| crystal | symmetry | theory | result |
|---|---|---|---|
| TaHfW3 | I4mm, No. 107 | r2SCAN+rVV10 | volume of the unit cell 169.9 Å³; number of formula units Z 2 |
| Cs4HgP2 | R-3m, No. 166 | r²SCAN | volume of the unit cell (hexagonal axes, 21 atoms) 950.5 Å³; volume per atom 45.26 Å³ |
| YCu6Ga6 | Immm, No. 71 | r²SCAN | volume of the unit cell 371.8 Å³; number of atoms in the cell 26 |
| Ru3CoNi2 | Pmmm, No. 47 | optPBE-vdW | volume of the unit cell 74.73 Å³; number of atoms in the cell 6; volume per atom 12.45 Å³ |
| Rb4La3AcSe8 | R-3m | r2SCAN+rVV10 | volume of the unit cell (hexagonal axes, Z = 3) 1642 Å³ |
| Hf2B | R3m | GGA-PBEsol | volume of the unit cell (hexagonal axes, 18 atoms) 285.9 Å³ |
| Cu2Ga2Al | Pmmn | r²SCAN | volume of the unit cell 146.5 Å³; number of atoms in the cell 10 |
| UPdSn | P6_3/mmc, No. 194 | HSE | volume of the unit cell (6 atoms) 124.4 Å³ |